{"formula": "alpha-Ge", "case": "interstitial tantalum atom (Ta_{i}), at the allowed chemical potentials that minimize its formation energy", "xc": "r2SCAN with HSE06 band edges", "defect formation energy ΔHD,q (q = +3, EF = EV) [eV]": 4.54, "defect formation energy ΔHD,q (q = +2, EF = EV) [eV]": 4.33, "defect formation energy ΔHD,q (q = +1, EF = EV) [eV]": 4.45, "defect formation energy ΔHD,q (q = 0, EF = EV) [eV]": 5.00, "defect formation energy ΔHD,q (q = -1, EF = EV) [eV]": 6.64, "defect formation energy ΔHD,q (q = -2, EF = EV) [eV]": 7.13}
{"formula": "cubic CaSr3H6F2", "sg": "#216", "xc": "r2SCAN, under hydrostatic pressure", "bulk modulus K under hydrostatic loading [GPa]": 47}
{"formula": "B20 AlPt", "case": "+0.75% shear deformation between [110] and [001]", "xc": "r²SCAN", "lowest q = 0 optical phonon frequency ν_opt (minus sign if imaginary) [cm^-1]": 98.17}
{"formula": "hexagonal GaHf4C3", "sg": "#194", "xc": "MACE-MPA-0 (machine-learned potential)", "formation energy from the elements [eV/atom]": -0.92}
{"formula": "rhombohedral SnY3Tl3S8", "sg": "#166", "xc": "r2SCAN+rVV10", "energy spacing of the two uppermost valence bands [eV]": 0.67}
{"formula": "hexagonal ScSe", "sg": "#194", "xc": "r²SCAN", "imaginary part of the dielectric constant due to interband transitions at 0.5 eV": 68, "imaginary part of the dielectric constant due to interband transitions at 0.75 eV": 55, "imaginary part of the dielectric constant due to interband transitions at 1 eV": 31, "imaginary part of the dielectric constant due to interband transitions at 1.25 eV": 22, "imaginary part of the dielectric constant due to interband transitions at 1.5 eV": 14, "imaginary part of the dielectric constant due to interband transitions at 2 eV": 5.5}
{"formula": "Zn(0001)/Al2O3(100) (β-gallia structure) interface", "xc": "r2SCAN+rVV10 with HSE06 band edges", "barrier height ΦBn [eV]": 2.62}
{"formula": "orthorhombic GaCu3Sr", "sg": "#74", "xc": "r²SCAN", "density of electronic states at εF [per eV per atom]": 0.42}
{"formula": "wesselsite (CuSrSi4O10)", "xc": "HSE", "calculated minimum direct energy gap [eV]": 5.38}
{"formula": "tetragonal SnMgCa2", "sg": "#123", "xc": "r²SCAN", "imaginary part of the dielectric constant due to interband transitions at 3 eV": 10, "imaginary part of the dielectric constant due to interband transitions at 5 eV": 4.0}
{"formula": "Yb3Ge5 on Ge(001)", "xc": "r2SCAN with HSE06 band edges", "barrier height ΦBp [eV]": 0.397}
{"formula": "InSbS3", "sg": "Pnma", "case": "In on Sb's site, in the growth that favours it most", "xc": "r2SCAN+rVV10 with HSE06 band edges", "defect formation energy ΔHD,q (q = +2, EF = EV) [eV]": -0.23, "defect formation energy ΔHD,q (q = +1, EF = EV) [eV]": 0.77, "defect formation energy ΔHD,q (q = 0, EF = EV) [eV]": 0.72, "defect formation energy ΔHD,q (q = -1, EF = EV) [eV]": 2.43, "defect formation energy ΔHD,q (q = -2, EF = EV) [eV]": 4.23}
{"formula": "orthorhombic SnCu2S3", "sg": "#36", "xc": "HSE", "calculated bandgap energy [eV]": 0.70}
{"formula": "orthorhombic CaNaAsO4", "sg": "#62", "case": "(100) facet, top layer Ca, then 2 O", "xc": "r²SCAN", "change in distance of the outermost Ca atoms from the slab midplane on relaxation [Å]": -0.33}
{"formula": "InV4Se8", "sg": "F-43m", "xc": "r2SCAN + spin-orbit coupling", "total spin magnetisation (μ₀M_spin) [T]": 0.28}
{"formula": "1L WSe2 supported on VSe2", "xc": "r2SCAN+rVV10", "ideal work of separation (unrelaxed) [J m-2]": 0.354, "vertical distance between the monolayer and the surface [Å]": 3.25, "contact work function [eV]": 5.22, "ΔE_vac on adding the sheet [eV]": -0.241}